DFT results

1. MnO [Fm-3m, #225], temperature: 300: PET-OMat, anharmonic (SCPH), static frequency at 300 K, on a structure that the potential relaxed and DFT didn't static frequency of the lowest Γ-point optical phonon at room temperature from SCPH with a machine-learned potential 248 1/cm